Simulation summary

## Fe2CaGe2 in C2/m, monoclinic
r2SCAN results
3d orbital population per Fe atom (occupied states): 6.7
centre of gravity of the occupied Fe 3d states with respect to the Fermi energy: -2.81 eV
4s orbital population per Ge atom (occupied states): 1.5
centre of gravity of the occupied Ge 4s states with respect to the Fermi energy: -9.14 eV
4p orbital population per Ge atom (occupied states): 3.5
centre of gravity of the occupied Ge 4p states with respect to the Fermi energy: -3.12 eV

## Al2Ga4Sr in Immm, orthorhombic
r2SCAN results
4s orbital population per Ga atom (occupied states): 1.1
centre of gravity of the occupied Ga 4s states with respect to the Fermi energy: -6.88 eV
4p orbital population per Ga atom (occupied states): 2.4
centre of gravity of the occupied Ga 4p states with respect to the Fermi energy: -3.25 eV
3p orbital population per Al atom (occupied states): 1.9
centre of gravity of the occupied Al 3p states with respect to the Fermi energy: -3.55 eV

## C10H14ClNO3 in P21
r2SCAN+rVV10 results
2p orbital population per N atom (occupied states): 3.9
DOS-weighted average of E − E_VBM over occupied N 2p states: -8.49 eV
3p orbital population per Cl atom (occupied states): 5.7
DOS-weighted average of E − E_VBM over occupied Cl 3p states: -1.83 eV

## TaAmEu2O6 in P21/c, monoclinic
r2SCAN results
5d orbital population per Eu atom (occupied states): 0.9
DOS-weighted average of E − E_VBM over occupied Eu 5d states: -5.27 eV
4f orbital population per Eu atom (occupied states): 6.8
DOS-weighted average of E − E_VBM over occupied Eu 4f states: -0.29 eV
6d orbital population per Am atom (occupied states): 1.1
DOS-weighted average of E − E_VBM over occupied Am 6d states: -5.50 eV

## IrRh2V in Ama2, orthorhombic
r2SCAN results
3d orbital population per V atom (occupied states): 3.8
centre of gravity of the occupied V 3d states with respect to the Fermi energy: -2.31 eV
4d orbital population per Rh atom (occupied states): 8.2
centre of gravity of the occupied Rh 4d states with respect to the Fermi energy: -3.30 eV
5d orbital population per Ir atom (occupied states): 7.8
centre of gravity of the occupied Ir 5d states with respect to the Fermi energy: -3.71 eV

## Al3Pd3Y2Ca in Amm2, orthorhombic
r2SCAN results
4d orbital population per Y atom (occupied states): 2.0
centre of gravity of the occupied Y 4d states with respect to the Fermi energy: -2.36 eV
4d orbital population per Pd atom (occupied states): 9.3
centre of gravity of the occupied Pd 4d states with respect to the Fermi energy: -3.62 eV
3p orbital population per Al atom (occupied states): 2.3
centre of gravity of the occupied Al 3p states with respect to the Fermi energy: -2.53 eV

## CdO in Pm-3m, cubic
r2SCAN results
4d orbital population per Cd atom (occupied states): 9.9
centre of gravity of the occupied Cd 4d states with respect to the Fermi energy: -7.59 eV
2p orbital population per O atom (occupied states): 5.2
centre of gravity of the occupied O 2p states with respect to the Fermi energy: -1.94 eV

## SnGe2As3 in C2/m, monoclinic
r2SCAN+rVV10 results
5s orbital population per Sn atom (occupied states): 1.3
DOS-weighted average of E − E_VBM over occupied Sn 5s states: -8.04 eV
5p orbital population per Sn atom (occupied states): 2.3
4s orbital population per Ge atom (occupied states): 1.4
DOS-weighted average of E − E_VBM over occupied Ge 4s states: -9.34 eV
4p orbital population per Ge atom (occupied states): 2.5

## C7H7ClO2S in P21/c, monoclinic
r2SCAN+rVV10 results
3p orbital population per S atom (occupied states): 3.7
DOS-weighted average of E − E_VBM over occupied S 3p states: -3.45 eV
3p orbital population per Cl atom (occupied states): 5.1
DOS-weighted average of E − E_VBM over occupied Cl 3p states: -3.16 eV

## Na2CaP2S6·8H2O in C2/c, monoclinic
r2SCAN+rVV10 results
3p orbital population per S atom (occupied states): 4.6
DOS-weighted average of E − E_VBM over occupied S 3p states: -1.60 eV

## La4SiBiN in Cmcm, orthorhombic
r2SCAN+rVV10 results
6s orbital population per Bi atom (occupied states): 1.6
centre of gravity of the occupied Bi 6s states with respect to the Fermi energy: -11.04 eV
6p orbital population per Bi atom (occupied states): 3.7
centre of gravity of the occupied Bi 6p states with respect to the Fermi energy: -2.59 eV
2p orbital population per N atom (occupied states): 3.8
centre of gravity of the occupied N 2p states with respect to the Fermi energy: -3.32 eV

## Pd9Fe2Cr in P4/mmm, tetragonal
r2SCAN results
3d orbital population per Cr atom (occupied states): 4.8
centre of gravity of the occupied Cr 3d states with respect to the Fermi energy: -1.70 eV
3d orbital population per Fe atom (occupied states): 6.3
centre of gravity of the occupied Fe 3d states with respect to the Fermi energy: -4.04 eV
4d orbital population per Pd atom (occupied states): 9.3
centre of gravity of the occupied Pd 4d states with respect to the Fermi energy: -2.92 eV

## PuSrTlBr6 in P-31c, trigonal
r2SCAN+U results
6s orbital population per Tl atom (occupied states): 2.0
DOS-weighted average of E − E_VBM over occupied Tl 6s states: -3.75 eV
6p orbital population per Tl atom (occupied states): 0.7
6d orbital population per Pu atom (occupied states): 1.9
5f orbital population per Pu atom (occupied states): 5.2
DOS-weighted average of E − E_VBM over occupied Pu 5f states: -0.56 eV

## BaCa2ZnSe4 in Cmcm
r2SCAN+rVV10 results
5p orbital population per Ba atom (occupied states): 6.0
DOS-weighted average of E − E_VBM over occupied Ba 5p states: -12.56 eV
3d orbital population per Zn atom (occupied states): 10
DOS-weighted average of E − E_VBM over occupied Zn 3d states: -6.62 eV
4p orbital population per Se atom (occupied states): 5.4
DOS-weighted average of E − E_VBM over occupied Se 4p states: -1.66 eV

## Al3AuSc3Ge2 in P-62m, hexagonal
r2SCAN results
4s orbital population per Ge atom (occupied states): 1.3
centre of gravity of the occupied Ge 4s states with respect to the Fermi energy: -9.60 eV
4p orbital population per Ge atom (occupied states): 3.2
centre of gravity of the occupied Ge 4p states with respect to the Fermi energy: -3.60 eV

## TiHf3Sc2N6 in C2/m, monoclinic
r2SCAN results
2p orbital population per N atom (occupied states): 4.2
centre of gravity of the occupied N 2p states with respect to the Fermi energy: -5.24 eV

## CeCa2N2 in R-3m, rhombohedral
r2SCAN+rVV10 results
5d orbital population per Ce atom (occupied states): 1.6
centre of gravity of the occupied Ce 5d states with respect to the Fermi energy: -3.11 eV
4f orbital population per Ce atom (occupied states): 1.0
centre of gravity of the occupied Ce 4f states with respect to the Fermi energy: -1.14 eV
2p orbital population per N atom (occupied states): 4.3
centre of gravity of the occupied N 2p states with respect to the Fermi energy: -2.72 eV

## ZnAu2Mg2 in Immm, orthorhombic
r2SCAN results
5d orbital population per Au atom (occupied states): 9.8
centre of gravity of the occupied Au 5d states with respect to the Fermi energy: -5.26 eV
3d orbital population per Zn atom (occupied states): 10
centre of gravity of the occupied Zn 3d states with respect to the Fermi energy: -7.66 eV

## PtS2 in Pbca, orthorhombic
r2SCAN+rVV10 results
5d orbital population per Pt atom (occupied states): 8.6
DOS-weighted average of E − E_VBM over occupied Pt 5d states: -3.39 eV
3p orbital population per S atom (occupied states): 4.2
DOS-weighted average of E − E_VBM over occupied S 3p states: -4.98 eV

## AlCr8Ti3 in R3m, rhombohedral
r2SCAN results
3d orbital population per Ti atom (occupied states): 2.8
centre of gravity of the occupied Ti 3d states with respect to the Fermi energy: -1.38 eV
3d orbital population per Cr atom (occupied states): 5.2
centre of gravity of the occupied Cr 3d states with respect to the Fermi energy: -1.80 eV
3p orbital population per Al atom (occupied states): 2.4
centre of gravity of the occupied Al 3p states with respect to the Fermi energy: -3.00 eV

## NbFeCo in Imma
r2SCAN results
4d orbital population per Nb atom (occupied states): 4.4
centre of gravity of the occupied Nb 4d states with respect to the Fermi energy: -2.16 eV
3d orbital population per Fe atom (occupied states): 6.7
centre of gravity of the occupied Fe 3d states with respect to the Fermi energy: -2.91 eV
3d orbital population per Co atom (occupied states): 7.7
centre of gravity of the occupied Co 3d states with respect to the Fermi energy: -2.73 eV

## Pd2Rh4Hf2B in I4/mmm, tetragonal
r2SCAN results
5d orbital population per Hf atom (occupied states): 2.7
centre of gravity of the occupied Hf 5d states with respect to the Fermi energy: -3.02 eV
4d orbital population per Pd atom (occupied states): 9.2
centre of gravity of the occupied Pd 4d states with respect to the Fermi energy: -3.70 eV
4d orbital population per Rh atom (occupied states): 8.3
centre of gravity of the occupied Rh 4d states with respect to the Fermi energy: -2.66 eV

## Ba2BiAlS5 in Cmc21
r2SCAN+rVV10 results
5p orbital population per Ba atom (occupied states): 6.0
DOS-weighted average of E − E_VBM over occupied Ba 5p states: -11.86 eV
6s orbital population per Bi atom (occupied states): 1.9
DOS-weighted average of E − E_VBM over occupied Bi 6s states: -9.54 eV
6p orbital population per Bi atom (occupied states): 2.2
3p orbital population per Al atom (occupied states): 1.7

## AgPd5As2 in Immm, orthorhombic
r2SCAN results
4p orbital population per As atom (occupied states): 3.4
centre of gravity of the occupied As 4p states with respect to the Fermi energy: -4.63 eV

## Pt2RuLa3 in P4/mmm, tetragonal
r2SCAN results
5d orbital population per Pt atom (occupied states): 9.0
centre of gravity of the occupied Pt 5d states with respect to the Fermi energy: -3.32 eV

## PtPdNiTi in I-4m2, tetragonal
r2SCAN results
3d orbital population per Ti atom (occupied states): 2.8
centre of gravity of the occupied Ti 3d states with respect to the Fermi energy: -2.51 eV
3d orbital population per Ni atom (occupied states): 8.8
centre of gravity of the occupied Ni 3d states with respect to the Fermi energy: -1.48 eV
4d orbital population per Pd atom (occupied states): 9.2
centre of gravity of the occupied Pd 4d states with respect to the Fermi energy: -3.47 eV

## Eu(SO4)(OH) in P21/c
r2SCAN results
3p orbital population per S atom (occupied states): 1.2
DOS-weighted average of E − E_VBM over occupied S 3p states: -6.21 eV
2p orbital population per O atom (occupied states): 4.8
DOS-weighted average of E − E_VBM over occupied O 2p states: -2.71 eV

## AlCo2Sc6 in Immm, orthorhombic
r2SCAN results
3d orbital population per Sc atom (occupied states): 1.8
centre of gravity of the occupied Sc 3d states with respect to the Fermi energy: -1.35 eV
3d orbital population per Co atom (occupied states): 8.0
centre of gravity of the occupied Co 3d states with respect to the Fermi energy: -1.69 eV
3p orbital population per Al atom (occupied states): 2.9
centre of gravity of the occupied Al 3p states with respect to the Fermi energy: -1.78 eV

## C12H16N6O10 in P-1, triclinic
r2SCAN+rVV10 results
2p orbital population per N atom (occupied states): 3.4
DOS-weighted average of E − E_VBM over occupied N 2p states: -5.20 eV

## Nd3AgSiS7 in P63
r2SCAN results
4d orbital population per Ag atom (occupied states): 9.8
DOS-weighted average of E − E_VBM over occupied Ag 4d states: -3.77 eV
5d orbital population per Nd atom (occupied states): 1.8
3p orbital population per Si atom (occupied states): 2.2
3p orbital population per S atom (occupied states): 4.7
DOS-weighted average of E − E_VBM over occupied S 3p states: -2.30 eV

## cubic Na3SbS4
r2SCAN results
5s orbital population per Sb atom (occupied states): 1.3
DOS-weighted average of E − E_VBM over occupied Sb 5s states: -10.38 eV
5p orbital population per Sb atom (occupied states): 2.5
3p orbital population per S atom (occupied states): 4.9
DOS-weighted average of E − E_VBM over occupied S 3p states: -1.63 eV

## GaAuTi4N2 in P-6m2, hexagonal
r2SCAN results
4p orbital population per Ga atom (occupied states): 2.3
centre of gravity of the occupied Ga 4p states with respect to the Fermi energy: -2.92 eV
2p orbital population per N atom (occupied states): 4.1
centre of gravity of the occupied N 2p states with respect to the Fermi energy: -5.62 eV